First-principles data

| Compound | Symmetry | Functional | Remark | Result |
|---|---|---|---|---|
| AlB5N6 | Amm2 | GFN1-xTB (tight binding) | doubtful: it relaxed to a cell whose proportions differ from the given one's by over 8% | unit cell volume 262.7 Å³; number of atoms in the cell 24 |
| SnSiO4 | P-3m1 | MACE-MPA-0 (machine-learned potential) | - | unit cell volume (12 atoms) 267.2 Å³; volume per atom 22.27 Å³ |
| Hf5TaFe4 | P4/mmm | DFT (PBEsol) | - | unit cell volume (10 atoms) 157.8 Å³ |
| ScAu5 | P-62m | DFT (PBEsol) | - | unit cell volume 104.0 Å³; number of atoms in the cell 6; volume per atom 17.34 Å³ |
| Ca3P2O8 | R-3m | DFT (PBEsol) | - | unit cell volume (hexagonal axes, Z = 3) 440.8 Å³ |
| C14H12ClNO | Pc | r2SCAN+rVV10 | - | unit cell volume 553.3 Å³; number of formula units Z 2 |
| Mg3CdSe2Te2 | R3m | HSE06 hybrid DFT | - | unit cell volume (hexagonal axes) 732.2 Å³; number of formula units Z 3; volume per atom 30.51 Å³ |
| GeIrSe | P2_1/c | r2SCAN meta-GGA | - | unit cell volume 217.6 Å³; number of formula units Z 4; volume per atom 18.13 Å³ |
| NaBiSn2O6 | C2/m | DFT (PBE) | - | unit cell volume 342.0 Å³; number of atoms in the cell 20 |
| UCo2BeSi | P4/nmm | r2SCAN meta-GGA | - | unit cell volume 135.7 Å³; number of formula units Z 2; volume per atom 13.57 Å³ |
| SrV3NSe4 | Pm | r2SCAN meta-GGA | - | unit cell volume 751.0 Å³; number of formula units Z 4 |
| ZrMnFe | Amm2 | r2SCAN meta-GGA | - | unit cell volume 375.1 Å³; number of atoms in the cell 24 |